Calculated properties

crystal  symmetry  method  result
AuAg2Ca  P21/c  r2SCAN  ⟨q_Bader⟩(Ca) 1.43 e; ⟨q_Bader⟩(Ag) -0.28 e; ⟨q_Bader⟩(Au) -0.86 e
SrPt4B  P6/mmm  r2SCAN  ⟨q_Bader⟩(Sr) 1.45 e; ⟨q_Bader⟩(Pt) -0.45 e; ⟨q_Bader⟩(B) 0.34 e
CsRhF6  R-3  r2SCAN  ⟨q_Bader⟩(Cs) 0.97 e; ⟨q_Bader⟩(Rh) 2.29 e; ⟨q_Bader⟩(F) -0.54 e
PtSn4  Ccce  r2SCAN  ⟨q_Bader⟩(Pt) -1.28 e; ⟨q_Bader⟩(Sn) 0.32 e
CdFrSbTe3  P21/m  r²SCAN+rVV10  ⟨q_Bader⟩(Fr) 0.78 e; ⟨q_Bader⟩(Cd) 0.55 e; ⟨q_Bader⟩(Sb) 0.69 e; ⟨q_Bader⟩(Te) -0.67 e
V3As2  C2/m  r2SCAN  ⟨q_Bader⟩(V) 0.91 e; ⟨q_Bader⟩(As) -1.37 e
PuPa2S6  C2/m  r²SCAN+rVV10  ⟨q_Bader⟩(Pa) 2.30 e; ⟨q_Bader⟩(Pu) 1.84 e; ⟨q_Bader⟩(S) -1.07 e
Ta2MnCoIr2Zn2  P-4m2  r2SCAN  ⟨q_Bader⟩(Ta) 1.30 e; ⟨q_Bader⟩(Mn) 0.38 e; ⟨q_Bader⟩(Co) -0.12 e; ⟨q_Bader⟩(Ir) -1.67 e; ⟨q_Bader⟩(Zn) 0.24 e
ZnAgCa  Pnma  r2SCAN  ⟨q_Bader⟩(Ca) 1.38 e; ⟨q_Bader⟩(Ag) -1.01 e; ⟨q_Bader⟩(Zn) -0.37 e
ZnAu2Ag3  Cmmm  r2SCAN  ⟨q_Bader⟩(Ag) 0.09 e; ⟨q_Bader⟩(Au) -0.39 e; ⟨q_Bader⟩(Zn) 0.51 e
In3Y2Ba  P4/mmm  r2SCAN  ⟨q_Bader⟩(Ba) 1.08 e; ⟨q_Bader⟩(Y) 1.45 e; ⟨q_Bader⟩(In) -1.33 e
ordered Sc3PTe1.5S0.5  C2/m  r2SCAN  ⟨q_Bader⟩(Sc) 1.61 e; ⟨q_Bader⟩(P) -2.03 e; ⟨q_Bader⟩(Te) -1.31 e; ⟨q_Bader⟩(S) -1.67 e
Fr2NbSCl5  I4mm  r²SCAN+rVV10  ⟨q_Bader⟩(Fr) 0.89 e; ⟨q_Bader⟩(Nb) 2.29 e; ⟨q_Bader⟩(S) -0.75 e; ⟨q_Bader⟩(Cl) -0.66 e
RhCo5Mn6  Immm  r2SCAN  ⟨q_Bader⟩(Mn) 0.53 e; ⟨q_Bader⟩(Co) -0.44 e; ⟨q_Bader⟩(Rh) -0.99 e
VZnO3  P-1  r²SCAN+U  ⟨q_Bader⟩(Zn) 1.38 e; ⟨q_Bader⟩(V) 2.14 e; ⟨q_Bader⟩(O) -1.18 e
ScHf2Sn  Cmcm  r2SCAN  ⟨q_Bader⟩(Sc) 1.49 e; ⟨q_Bader⟩(Hf) 0.25 e; ⟨q_Bader⟩(Sn) -1.98 e